tetragonal SrMnCl4 in I41/amd; r2SCAN+U+rVV10 shifted to the HSE06 gap; refractive index at 589 nm (across c) 1.67; refractive index at 589 nm (along c) 1.71
orthorhombic aluminum chloride oxide in Pmmn; r2SCAN+rVV10; mean on site force constant (Al) 283 N/m; mean on site force constant (O) 286 N/m; mean on site force constant (Cl) 119 N/m